According to DFT-r2SCAN, Cu₂Ag₂Au₃ (space group Cmmm) has an average interband contribution to Im(ε) in the 800–2500 nm range of 18. According to optB88-vdW, Al₂SeSH₂ (space group P1) (remark: doubtful: the cell and its end members may not have kept one structure) has an alloy formation enthalpy from the P1 parent compounds AlSeH and AlSH of 2.986 meV per atom.